DFT results

When CsAsPo2 (R-3m, rhombohedral) is calculated with r2SCAN+rVV10, the E_hull is 182 meV/atom, the crystal binding energy relative to isolated atoms is 2.52 eV/atom, the mass density is 6.87 g cm⁻³ and the formation energy per atom including spin-orbit coupling is -0.296 eV/atom.
When La4Sb3O4 (Amm2, orthorhombic) is calculated with r2SCAN, the minimum La–O interatomic distance is 2.37 angstrom and the minimum Sb–Sb interatomic distance is 2.81 angstrom.